Simulation summary

Formula	Symmetry	Method	Result
CaCoH3	Pm-3m	r2SCAN	valence-band separation E_v1 − E_v2 within the VBM spin channel 0.00 eV
FeCaOS	P6_3mc	r2SCAN	valence-band separation E_v1 − E_v2 within the VBM spin channel 0.00 eV
La3GeS6	Cmc2_1	r²SCAN+rVV10	valence-band separation E_v1 − E_v2 within the VBM spin channel 1.49 eV
Cr2AlBa2F11	P3_2	r²SCAN+U	valence-band separation E_v1 − E_v2 within the VBM spin channel 0.00 eV; depth of the opposite-spin valence-band top below the VBM 0.01 eV
Sn2GaCeCl8	P-1	r²SCAN+U	valence-band separation E_v1 − E_v2 within the VBM spin channel 0.44 eV; depth of the opposite-spin valence-band top below the VBM 0.44 eV
Sc2CeLi3Se6	C2/m	r2SCAN	valence-band separation E_v1 − E_v2 within the VBM spin channel 1.35 eV; depth of the opposite-spin valence-band top below the VBM 1.32 eV
IrBa2Rb2O6	C2/m	r2SCAN	valence-band separation E_v1 − E_v2 within the VBM spin channel 0.01 eV
CaGa2VO6	C2/c	r²SCAN+U	valence-band separation E_v1 − E_v2 within the VBM spin channel 0.00 eV
TbGdO2S	P3m1	r2SCAN	valence-band separation E_v1 − E_v2 within the VBM spin channel 0.00 eV
Li2Pb3NpS6	C2/m	r2SCAN	valence-band separation E_v1 − E_v2 within the VBM spin channel 0.16 eV
Ti4CdCu3O12	Im-3	r2SCAN	valence-band separation E_v1 − E_v2 within the VBM spin channel 0.00 eV
SnNi2BiO6	R3	r²SCAN+U	valence-band separation E_v1 − E_v2 within the VBM spin channel 0.62 eV